DFT results

- Li2CaSiO4 (space group #121): derived from AFQMC on cohesion (with the RPA's size correction) correlation contribution to the cohesive energy 1.69 eV per atom